Calculated properties

B2 CoFe, substitutional Au impurity at the Co site (Au_Co), 1 out of 16 | r²SCAN (remark: doubtful: it includes the strain energy of another functional's geometry) | ΔE_sub 1.6 eV
trigonal TiPdTe4 (P-3m1), substitutional Zr impurity at the Ti site (Zr_Ti), 1 out of 4 | SCAN+rVV10 | ΔE_sub -0.6 eV